DFT results

Task: estimate the DFT-HSE06 result for Cs₃NaTe₄ (Immm, no. 71) (-0.8% uniaxial strain along [001]).
Answer: d_max from Cs to its first coordination shell 4.425 Å and average strain perpendicular to the loading direction 0.256 %